Simulation summary

compound & space group & functional & result \\
\hline
Ag$_{2}$GaSnSr & C2, No. 5 & optPBE-vdW & unit cell volume (Z = 2) 244.7 Å³ \\
Al$_{2}$O$_{4}$Zn & Cmcm, No. 63 & MACE-MPA-0 (machine-learned potential) & unit cell volume 251.8 Å³; number of atoms in the cell 28; volume per atom 8.992 Å³ \\
Bi$_{2}$InSn & Fm$\bar{3}$m, No. 225 & r²SCAN+rVV10 & unit cell volume (16 atoms) 458.7 Å³ \\
AsGaInSb & Pmm2, No. 25 & PBE & unit cell volume (4 atoms) 119.4 Å³; volume per atom 29.85 Å³ \\
Sb$_{2}$SnTe$_{4}$ & R$\bar{3}$m, No. 166 & r²SCAN+rVV10 & unit cell volume (hexagonal axes) 682.7 Å³; number of atoms in the cell 21 \\
LaO$_{6}$Tl$_{3}$ & P2$_{1}$/m, No. 11 & r2SCAN & cell volume (Z = 2) 287.6 Å³ \\
SbTi$_{6}$Zn & Pm$\bar{3}$, No. 200 & r2SCAN & cell volume (8 atoms) 135.9 Å³; volume per atom 16.99 Å³ \\
ordered WSe0.5S0.5Te & No. 1 & HSE06+D3(BJ) & unit cell volume 251.7 Å³; number of atoms in the cell 12 \\
thortveitite-type Ge$_{2}$O$_{7}$Sc$_{2}$ & - & SevenNet-l3i5 (machine-learned potential) & unit cell volume 283.0 Å³; number of atoms in the cell 22; volume per atom 12.86 Å³ \\
Ca$_{2}$CdSe$_{4}$Zn & P4/mmm, No. 123 & SevenNet-l3i5 (machine-learned potential) & unit cell volume 195.5 Å³; number of formula units Z 1 \\
O$_{6}$PbTa$_{2}$ & C2/m, No. 12 & HSE06 & unit cell volume 269.0 Å³; number of formula units Z 2; volume per atom 14.94 Å³ \\
HfMoSe4 & P4/mmm & PBE & volume of the conventional unit cell (Z = 1) 133.0 Å³ \\
FeO$_{6}$Sb$_{2}$ & Immm, No. 71 & r²SCAN+U & volume of the conventional unit cell (36 atoms) 433.1 Å³; volume per atom 12.03 Å³ \\
MgNZr$_{2}$ & R3m, No. 160 & r2SCAN & cell volume (hexagonal axes) 217.9 Å³; number of atoms in the cell 12; volume per atom 18.16 Å³ \\
NTi$_{2}$ & I4$_{1}$/amd, No. 141 & LDA & volume of the unit cell 144.6 Å³; number of formula units Z 4 \\
CuMg$_{2}$Zr & P4/nmm, No. 129 & r2SCAN & volume of the unit cell (Z = 2) 156.8 Å³ \\